## Cs2RbAsF6 in Fm-3m
GGA-PBEsol results
volume per atom: 20.7 Å³ per atom

## Fm-3m Cu(100) on Pna21 ZnSiN2(100), fit 2
r²SCAN+rVV10 results
shortest distance across the interface: 1.93 Å
interface dipole potential: -0.165 eV

## Y8Sn3Te4Se in R-3m
r²SCAN+rVV10 results
DOS at E_F with SOC: 0.26 per eV per atom

## BaAu6Si in R-3m
r²SCAN results
real part of the relative permittivity at 633 nm: 2.4
imaginary part of the relative permittivity at 633 nm: 24